Simulation summary

| formula | space group | functional | result |
|---|---|---|---|
| FS26TlZn26 | P1, triclinic | r2SCAN | magnetization M 0.00 μB per atom |
| MoWC | Pmn21 | PBEsol | lowest zone-centre optic mode frequency (negative when imaginary) 122.4 cm-1; electron-phonon coupling parameter 0.649; 300 K electron mean free path 4.321 nm |